Simulation summary

Within r2SCAN, MnB4 [Immm] (remark: other calculations of this phase find no net moment) is found to have a net moment per formula unit of 0.64 μB.
hexagonal Mn4Ni3Cu3Ge2 (manganese nickel copper germanide) [P-6m2, hexagonal] was studied in r2SCAN, where its net moment per formula unit equals 0.00 μB.
orthorhombic intermetallic MnPd2 [Immm, orthorhombic] was studied in PBEsol+SOC (remark: not the ground state), where its net moment per formula unit equals 4.47 μB.
Within r2SCAN, InNbO4 [P2/c] is found to have a net moment per formula unit of 0.00 μB.
gamma-ZrNiH3 was studied in r2SCAN, where its net moment per formula unit equals 0.00 μB.
Within r2SCAN+rVV10, monoclinic Ge3Mo2O12 [C2/c, monoclinic] is found to have a net moment per formula unit of 0.00 μB.
Within r2SCAN, tetragonal Ca5Ge3H [I4/mcm, tetragonal] is found to have a net moment per formula unit of 0.91 μB.
Within HSE06, orthorhombic Na2ZnCuF6 (sodium zinc copper fluoride) [Amm2, orthorhombic] (remark: another spin order may be lower) is found to have a net moment per formula unit of 1.0 μB.
Within r2SCAN+U, monoclinic K2BaPuBr8 (potassium barium plutonium bromide) [P2/m, monoclinic] is found to have a net moment per formula unit of 4.00 μB.
Within HSE06, orthorhombic Sr(N3)2 (strontium azide) [Fddd, orthorhombic] is found to have a net moment per formula unit of 0.00 μB.
trigonal Sc2AlF9 (scandium aluminum fluoride) [P-3m1, trigonal] was studied in r2SCAN, where its net moment per formula unit equals 0.00 μB.
Within r2SCAN, orthorhombic CaCoC2 (calcium cobalt carbide) [Amm2, orthorhombic] is found to have a net moment per formula unit of 0.00 μB.
triclinic NiCO5 [P1, triclinic] was studied in r2SCAN+rVV10 (remark: doubtful: the run may have ended in a false, metastable or unconverged electronic or spin state; another spin order may be lower), where its net moment per formula unit equals 2.00 μB.
Within r2SCAN, trigonal Cs2In3Br9 (cesium indium bromide) [P-3m1, trigonal] is found to have a net moment per formula unit of 0.00 μB.
triclinic Sc2Zr3S7 (scandium zirconium sulfide) [P-1, triclinic] was studied in PBEsol, where its net moment per formula unit equals 0.00 μB.
trigonal Ag14Sb12O37 [P3, trigonal] was studied in r2SCAN, where its net moment per formula unit equals 0.00 μB.
Within r2SCAN, tetragonal TlAgF4 (thallium silver fluoride) [I4/mcm, tetragonal] is found to have a net moment per formula unit of 0.00 μB.
monoclinic KNi2O4 (potassium nickel oxide) [P21/m, monoclinic] was studied in r2SCANh, where its net moment per formula unit equals 1.00 μB.
rhombohedral Bi2GeI2 [R-3m, rhombohedral] was studied in HSE06+D3, where its net moment per formula unit equals 0.00 μB.
PbSc2S4 [Pnma] was studied in r2SCAN+rVV10, where its net moment per formula unit equals 0.00 μB.
Within PBEsol, orthorhombic intermetallic MnFe3Co2Ni4 [Pmm2, orthorhombic] (remark: doubtful; another spin order may be lower) is found to have a net moment per formula unit of 10.26 μB.
cubic intermetallic Cu5Zn8 [I-43m, cubic] was studied in r2SCAN, where its net moment per formula unit equals 0.00 μB.
Within r2SCAN+rVV10, tetragonal AgLuF4 (silver lutetium fluoride) [I41/amd, tetragonal] is found to have a net moment per formula unit of 0.00 μB.
Within r2SCAN, tetragonal Ru3Rh3Ge8 (ruthenium rhodium germanide) [I-4, tetragonal] is found to have a net moment per formula unit of 0.00 μB.
rhombohedral K5Bi4SbS10 [R-3m, rhombohedral] was studied in r2SCAN+rVV10, where its net moment per formula unit equals 0.00 μB.
Within HSEsol, Sn2VSe5S [Cm] (remark: another spin order may be lower) is found to have a net moment per formula unit of 1.00 μB.
Within r2SCAN+U+rVV10, tetragonal CoCrF7 (cobalt chromium fluoride) [I4/m, tetragonal] is found to have a net moment per formula unit of 0.00 μB.
Within r2SCAN, tetragonal Mn2NiPtSb2 (manganese nickel platinum antimonide) [I-42d, tetragonal] is found to have a net moment per formula unit of 8.21 μB.
PdNi3 [P21/m] was studied in PBEsol (remark: another spin order may be lower), where its net moment per formula unit equals 2.30 μB.
rhombohedral MgCoTi2O6 (magnesium cobalt titanium oxide) [R3, rhombohedral] was studied in PBE (remark: other calculations of this phase find no net moment), where its net moment per formula unit equals 3.0 μB.
Re2SiC [P63/mmc] was studied in r2SCAN, where its net moment per formula unit equals 0.00 μB.
rhombohedral LiBi2VO6 (lithium bismuth vanadium oxide) [R3, rhombohedral] was studied in r2SCAN, where its net moment per formula unit equals 0.00 μB.